{"compound": "monoclinic Ge1 O8 Sc4", "space_group": "C2/m", "method": "rigid-ion Morse (force field)", "unit cell volume (26 atoms) [Å³]": 337.1, "volume per atom [Å³]": 12.96}
{"compound": "rhombohedral LaGaO3", "space_group": "R-3c", "method": "PET-OMat-S (machine-learned potential)", "unit cell volume (hexagonal axes) [Å³]": 365.8, "number of formula units Z": 6}
{"compound": "hexagonal Cu2 La1", "space_group": "P6/mmm", "method": "PBE0", "unit cell volume (3 atoms) [Å³]": 63.54}
{"compound": "monoclinic Cl1 K1 O4", "space_group": "P2_1/m", "method": "GGA-PBE", "unit cell volume (Z = 2) [Å³]": 200.8}
{"compound": "trigonal Ag1 Te2 Tm1", "space_group": "P-3m1", "method": "r2SCAN+rVV10", "unit cell volume [Å³]": 111.4, "number of formula units Z": 1}
{"compound": "hexagonal Cd1 Ga1 Pd6", "space_group": "P-6m2", "method": "PET-MAD-S 1.6 (machine-learned potential)", "unit cell volume [Å³]": 122.8, "number of formula units Z": 1, "volume per atom [Å³]": 15.35}
{"compound": "trigonal O9 Ta2 V4", "space_group": "P-3c1", "method": "r²SCAN", "unit cell volume (Z = 2) [Å³]": 329.1, "volume per atom [Å³]": 10.97}
{"compound": "AgCuIn2Bi2", "space_group": "F222", "method": "PET-MAD-S 1.6 (machine-learned potential)", "unit cell volume [Å³]": 566.8, "number of atoms in the cell": 24, "volume per atom [Å³]": 23.62}